First-principles data

crystal, symmetry, method, remark, result
triclinic Ag2VO2(AsO4), No. 2, DFT (r2SCAN), -, cell volume 261.6 Å³; number of atoms in the cell 20
Pb2Mg3SnS6, P3m1, TM, -, unit cell volume (12 atoms) 255.2 Å³
YVO4, I41/amd, DFT (r2SCAN), -, cell volume (24 atoms) 320.1 Å³; volume per atom 13.34 Å³
TaCo2RhH, P4/mmm, DFT (r2SCAN), -, unit-cell volume (5 atoms) 52.80 Å³
ZrOsSi, P-62m, DFT (r2SCAN), -, unit cell volume (9 atoms) 143.4 Å³; volume per atom 15.93 Å³
monoclinic HfNbCoSi2, No. 12, MACE-MPA-0 (machine-learned potential), -, volume of the conventional unit cell 297.4 Å³; number of formula units Z 4
Ta6NbGe, I212121, DFT (r2SCAN), -, unit cell volume 564.5 Å³; number of atoms in the cell 32
orthorhombic SrPbSn2O6, No. 25, DFT (PBEsol), -, volume of the conventional unit cell 136.3 Å³; number of formula units Z 1; volume per atom 13.63 Å³
orthorhombic Y2GeSi2, No. 71, hybrid DFT (HSE06), -, unit-cell volume (10 atoms) 205.9 Å³; volume per atom 20.59 Å³
ZrTiAg8, C2/m, DFT (r2SCAN), -, unit cell volume 351.3 Å³; number of formula units Z 2; volume per atom 17.56 Å³
orthorhombic Lu2Mn2O5, No. 55, PBE+U, -, volume of the conventional unit cell 239.6 Å³; number of formula units Z 2
Co4C, Pm-3m, PET-OMat-S (machine-learned potential), -, unit cell volume 51.24 Å³; number of atoms in the cell 5
tetragonal SnSi3, No. 115, DFT (r2SCAN), -, conventional cell volume 93.72 Å³; number of formula units Z 1
orthorhombic MgV2Pt3Ge3, No. 44, SCAN, -, unit cell volume (18 atoms) 301.7 Å³
monoclinic ZnSnO2, No. 8, DFT (PBE), -, unit cell volume 408.3 Å³; number of formula units Z 6
rhombohedral SrTiO3, No. 160, rigid-ion Morse (force field), doubtful, "cell volume (hexagonal axes, Z = 3) 181.1 Å³"
V2SeS, C2/m, DFT (PBEsol), -, unit cell volume 224.4 Å³; number of formula units Z 4; volume per atom 14.03 Å³
GaB2Sb3, P3m1, DFT (r2SCAN), -, cell volume 256.7 Å³; number of formula units Z 2
cubic LiYCu4, No. 216, DFT (r2SCAN), -, cell volume 356.4 Å³; number of formula units Z 4
monoclinic ordered SrZrTe0.5Se2.5, No. 11, r2SCAN+D3, -, volume of the conventional unit cell 535.8 Å³; number of atoms in the cell 20; volume per atom 26.79 Å³
cubic LiCu2Si, No. 225, WC, -, volume of the conventional unit cell 184.1 Å³; number of formula units Z 4
Cd2Zn3S4Se, I-4m2, DFT (PBEsol), -, cell volume V 437.1 Å³; number of formula units Z 2
Li2GaAlO4, Pc, DFT (PBEsol), -, conventional cell volume (16 atoms) 167.3 Å³
tetragonal Na3CuSe2, No. 132, r2SCAN+rVV10, -, unit cell volume (12 atoms) 294.0 Å³